First-principles data

We ran DFT (r2SCAN) on Pt2HfGe (space group Cmcm) and found that its unit cell volume is 266.4 Å³ and its number of formula units Z is 4. We ran DFT (r2SCAN) on CdInAsS (space group R3m) and found that its unit cell volume (hexagonal axes) is 324.8 Å³, its number of atoms in the cell is 12 and its volume per atom is 27.06 Å³.